ordered GeTe0.75Se0.25 (P2/c)
functional: G0W0 from r2SCAN
calculated fundamental band gap from G₀W₀: 0.52 eV